DFT results

r²SCAN run on NiRh4Ga5 (space group P4/mmm) finished: single-crystal elastic constant C11 = 270 GPa, single-crystal elastic constant C12 = 153 GPa, single-crystal elastic constant C13 = 184 GPa, single-crystal elastic constant C33 = 247 GPa, single-crystal elastic constant C44 = 83.6 GPa, single-crystal elastic constant C66 = 84.6 GPa
r²SCAN run on ZrTaO4 (space group P21/c) finished: single-crystal elastic constant C44 = 122 GPa, single-crystal elastic constant C55 = 76.8 GPa, single-crystal elastic constant C66 = 160 GPa, single-crystal elastic constant C25 = -22.3 GPa